{"formula": "La-Rh-Sn compound LaRh₆Sn₄", "sg": "P6̄m2, No. 187", "xc": "DFT-r2SCAN", "calculated band gap with spin-orbit coupling [eV]": 0.00}
{"formula": "La₄Bi₃Sb (lanthanum bismuth antimonide)", "sg": "P2/c, No. 13", "xc": "r2SCAN+rVV10", "calculated band gap with spin-orbit coupling [eV]": 0.00}
{"formula": "Ca-Au-Al compound Ca₃Au₂Al₉", "sg": "Immm, No. 71", "xc": "DFT-r2SCAN", "calculated band gap with spin-orbit coupling [eV]": 0.00}
{"formula": "PbGaTeO₆", "sg": "P3̄1c, No. 163", "xc": "DFT-HSE06", "calculated band gap with spin-orbit coupling [eV]": 0.00}
{"formula": "La₆As₂P₃Te", "sg": "C2/m, No. 12", "xc": "r2SCAN+rVV10", "calculated band gap with spin-orbit coupling [eV]": 0.00}
{"formula": "Y-Ag-Au compound YAgAu₆", "sg": "C2/m, No. 12", "xc": "DFT-r2SCAN", "calculated band gap with spin-orbit coupling [eV]": 0.00}
{"formula": "Sr-Pt-Sn compound SrPtSn₂", "sg": "P2₁/m, No. 11", "xc": "DFT-r2SCAN", "calculated band gap with spin-orbit coupling [eV]": 0.00}
{"formula": "Y5Ge2Sb", "sg": "I4/mcm", "xc": "DFT-r2SCAN", "calculated band gap with spin-orbit coupling [eV]": 0.00}